{"formula": "Ba₂Zn₂ClF₇", "sg": "P2₁/m", "xc": "r2SCAN", "vibrational entropy (50 K) [J/(mol K)]": 38, "vibrational entropy (100 K) [J/(mol K)]": 119, "vibrational entropy (200 K) [J/(mol K)]": 262, "vibrational entropy (298 K) [J/(mol K)]": 364, "vibrational entropy (600 K) [J/(mol K)]": 562, "vibrational entropy (1000 K) [J/(mol K)]": 713}
{"formula": "dicobalt germanide (Co₂Ge)", "sg": "Pnma", "xc": "PBEsol+DMFT", "electronic heat capacity coefficient γ [mJ/(mol K²)]": 18.702}
{"formula": "Heusler TmCu₂In", "xc": "r2SCAN", "energy above hull [meV/atom]": 33, "states at Fermi level [per eV per atom]": 0.32, "unenhanced Sommerfeld coefficient [mJ/(mol K²)]": 3.08, "density [g/cm³]": 9.87}
{"formula": "intermetallic Sc₅Cu₄Al", "sg": "P4/mmm", "xc": "r2SCAN", "energy above hull [meV/atom]": 6, "cohesive energy [eV/atom]": 4.24, "states at Fermi level [per eV per atom]": 0.67, "unenhanced Sommerfeld coefficient [mJ/(mol K²)]": 15.8, "density [g/cm³]": 4.81}
{"formula": "MnB2", "sg": "R-3m", "xc": "PBEsol+DMFT", "electronic heat capacity coefficient γ [mJ/(mol K²)]": 5.772, "experiment": "MnB2 (P6/mmm): Sommerfeld coefficient = 2.799 mJ/(mol K²)"}
{"formula": "ordered In₀.₁₂₅Ga₀.₇₅Al₀.₁₂₅", "sg": "P4/mmm", "xc": "r2SCAN", "energy above hull [meV/atom]": 137, "cohesive energy [eV/atom]": 2.74, "states at Fermi level [per eV per atom]": 0.36, "unenhanced Sommerfeld coefficient [mJ/(mol K²)]": 0.85, "density [g/cm³]": 6.21}
{"formula": "intermetallic HfFe₂Al", "sg": "Fm3̄m", "xc": "PBEsol+DMFT", "electronic heat capacity coefficient γ [mJ/(mol K²)]": 24.636}
{"formula": "chromium boride Cr₂B₃", "sg": "Cmcm", "xc": "PBEsol+DMFT", "electronic heat capacity coefficient γ [mJ/(mol K²)]": 10.515}
{"formula": "tantalum iron boride Ta₂Fe₂₁B₆", "sg": "Fm3̄m", "xc": "r2SCAN", "energy above hull [meV/atom]": 51, "cohesive energy [eV/atom]": 5.38, "states at Fermi level [per eV per atom]": 0.68, "unenhanced Sommerfeld coefficient [mJ/(mol K²)]": 46.4, "density [g/cm³]": 8.64, "formation energy with spin-orbit coupling [eV/atom]": -0.175}
{"formula": "intermetallic PdPtAgAl", "sg": "P4mm", "xc": "r2SCAN", "energy above hull [meV/atom]": 14, "cohesive energy [eV/atom]": 4.72, "states at Fermi level [per eV per atom]": 0.25, "unenhanced Sommerfeld coefficient [mJ/(mol K²)]": 2.36, "density [g/cm³]": 11.97, "formation energy with spin-orbit coupling [eV/atom]": -0.642}
{"formula": "lanthanum rhodium telluride LaRhTe", "sg": "F4̄3m", "xc": "PET-OMAD-S (machine-learned potential)", "lowest optical phonon at the zone centre (negative if imaginary) [cm⁻¹]": 85.06, "mean linear thermal expansion coefficient at 300 K [10⁻⁶/K]": 18.38, "mean Grüneisen parameter at 300 K": 3.335, "heat capacity at constant pressure at 300 K [J/(mol K)]": 77.19, "entropy at 298.15 K [J/(mol K)]": 132.36}
{"formula": "intermetallic LaMnGa₆", "sg": "P4/mmm", "xc": "r2SCAN", "energy above hull [meV/atom]": 31, "cohesive energy [eV/atom]": 3.41, "states at Fermi level [per eV per atom]": 0.31, "unenhanced Sommerfeld coefficient [mJ/(mol K²)]": 5.84, "density [g/cm³]": 6.70}
{"formula": "BiNiIO₆", "sg": "P3̄1c", "xc": "r2SCAN", "vibrational entropy (50 K) [J/(mol K)]": 16.2, "vibrational entropy (100 K) [J/(mol K)]": 51.3, "vibrational entropy (200 K) [J/(mol K)]": 123.3, "vibrational entropy (298 K) [J/(mol K)]": 185.4, "vibrational entropy (600 K) [J/(mol K)]": 320.4, "vibrational entropy (1000 K) [J/(mol K)]": 429.3}
{"formula": "antiferroelectric NaCN", "sg": "Pmmn", "xc": "r2SCAN", "isochoric heat capacity (50 K) [J/(mol K)]": 17.1, "isochoric heat capacity (100 K) [J/(mol K)]": 42.3, "isochoric heat capacity (200 K) [J/(mol K)]": 58.5, "isochoric heat capacity (298 K) [J/(mol K)]": 62.7, "isochoric heat capacity (600 K) [J/(mol K)]": 66.9, "isochoric heat capacity (1000 K) [J/(mol K)]": 70.2, "experiment": "NaCN (Fm-3m): heat capacity = 70.4 J/(mol K) (298 K)"}
{"formula": "Ag₂SnSbTe₄", "sg": "P2/m", "xc": "r2SCAN+rVV10", "energy above hull [meV/atom]": 3, "cohesive energy [eV/atom]": 2.98, "states at Fermi level [per eV per atom]": 0.22, "unenhanced Sommerfeld coefficient [mJ/(mol K²)]": 4.16, "density [g/cm³]": 7.30, "formation energy with spin-orbit coupling [eV/atom]": -0.148}
{"formula": "europium lutetium sulfide Eu₂LuS₃", "sg": "P3̄m1", "xc": "r2SCAN", "energy above hull [meV/atom]": 6, "cohesive energy [eV/atom]": 5.27, "states at Fermi level [per eV per atom]": 0.30, "unenhanced Sommerfeld coefficient [mJ/(mol K²)]": 4.20, "density [g/cm³]": 6.96}